DFT results

| formula | theory | remark | theoretical E_g including tail states [eV] |
|---|---|---|---|
| amorphous Si64Mg24Al12 oxide | HSE | a learned potential made the glass | 5.563 |
| a-Si0.53Al0.29Y0.18O1.611N0.103 | HSE | a learned potential made the glass | 5.06 |
| a-Si0.64Y0.36O1.661N0.106 | HSE | a learned potential made the glass | 5.172 |
| a-(Al2O3)0.532(La2O3)0.303(SiO2)0.165 | HSE | a learned potential made the glass | 5.324 |
| amorphous Si77Ta23 oxide | HSE | a learned potential made the glass | 5.429 |
| a-(Al2O3)0.456(SiO2)0.4(Sc2O3)0.144 | HSE | a learned potential made the glass | 5.788 |
| a-(SiO2)0.7(MgO)0.3 | HSE | a learned potential made the glass | 5.504 |
| a-Si0.68La0.26Ti0.06O1.075N0.53 | r²SCAN | a learned potential made the glass | 2.446 |